r2SCAN with HSE06 band edges predicts that interstitial H in MgNb2O6 (Pbcn) (in the growth that favours it most) has a defect formation energy E^f for a mid-gap Fermi level of -0.03 eV. r2SCAN+U shifted to the HSE06 gap predicts that K2AgUCl8 (P2/m, monoclinic) has a computed energy difference ΔE (absorption onset minus band gap) of 0.08 eV, an optical absorption edge at 10 μm⁻¹ (direct transitions only) of 4.03 eV and an ideal solar conversion efficiency of a 0.5 micron thick PV cell without phonon-assisted absorption of 15.8 %. DFT-r2SCAN gives CsCaPO4 (P21/m) a distance to the convex hull of 0.0 meV atom⁻¹, a cohesive energy of 5.35 eV per atom and a ρ_calc of 3.70 g cm⁻³. SevenNet-l3i5 (machine-learned potential) predicts that Ta2V3N5 (P-6m2, hexagonal) has a G_VRH of 54.39 GPa, a VRH Young's modulus of 154.0 GPa, an elastic tensor component C11 of 442.5 GPa, an elastic tensor component C12 of 295.1 GPa, an elastic tensor component C13 of 139.9 GPa and an elastic tensor component C33 of 713.2 GPa. DFT-r2SCAN predicts that Zr2V3Al (R-3m, rhombohedral) has a Zr 4d electron count per atom (filled states) of 3.1, a centroid of the occupied Zr 4d PDOS (EF = 0) of -1.41 eV, a V 3d electron count per atom (filled states) of 3.9, a centroid of the occupied V 3d PDOS (EF = 0) of -1.31 eV, an Al 3p electron count per atom (filled states) of 2.6 and a centroid of the occupied Al 3p PDOS (EF = 0) of -2.42 eV. DFT-HSE06 predicts that K2Cu3PdF12 (C2, monoclinic) has a computed smallest direct gap of 3.17 eV. DFT-r2SCAN gives CeTh3O8 (Pm-3m) a distance to the convex hull of 7 meV atom⁻¹, a cohesive energy of 7.78 eV per atom, a ρ_calc of 9.30 g cm⁻³ and a formation energy with SOC of -4.069 eV per atom. HSE06+D3 predicts that an isolated sheet of ordered Sn0.5Ge0.5S0.5Se1.5 (P2_1/m, monoclinic) (1 layer) has a cleaving energy of 0.21 J m⁻². DFT-r2SCAN gives Li8HfO6 (R-3) a computed band gap of 6.04 eV. r2SCAN+rVV10 predicts that C8H2Cl2N2O2 (Pnma, orthorhombic) has a ΔHf of -0.13 eV per atom. DFT-r2SCAN predicts that AsPO5 (P2_12_12_1, orthorhombic) has an As RMS displacement per axis at 0 K of 0.031 Å, a P RMS displacement per axis at 0 K of 0.037 Å and an O RMS displacement per axis at 0 K of 0.053 Å. HLE16 gives SrMgP2O7 (C2, monoclinic) an effective mass of electrons of 0.61 m_e. PBEsol with the coupling to phonons gives Zr3In (Pm-3m, cubic) a linear specific heat coefficient of 8.26 mJ/(mol K²). DFT-r2SCAN predicts that Mg2FePd9 (P4/mmm) has a 11 component of the elastic stiffness tensor in Voigt notation of 186 GPa, a 12 component of the elastic stiffness tensor in Voigt notation of 140 GPa, a 13 component of the elastic stiffness tensor in Voigt notation of 136 GPa, a 33 component of the elastic stiffness tensor in Voigt notation of 188 GPa, a 44 component of the elastic stiffness tensor in Voigt notation of 74.6 GPa and a 66 component of the elastic stiffness tensor in Voigt notation of 74.1 GPa. DFT-r2SCAN predicts that SrCu4BiP2 (P4/mmm) has a Sr-site Vzz of -0.63 ×10²¹ V/m², an EFG asymmetry parameter η at the Sr site of 0.00, a magnitude of the Sr quadrupole coupling constant of 4.66 MHz, a max. NQR freq. (Sr) of 0.777 MHz, a Cu-site Vzz of -4.22 ×10²¹ V/m² and an EFG asymmetry parameter η at the Cu site of 0.04. DFT-r2SCAN predicts that Nb6IrGa (Pm-3, cubic) has a Nb–Nb nearest-neighbor distance of 2.53 Å, a dNN(Nb–Ir) of 2.87 Å and a dNN(Nb–Ga) of 2.89 Å.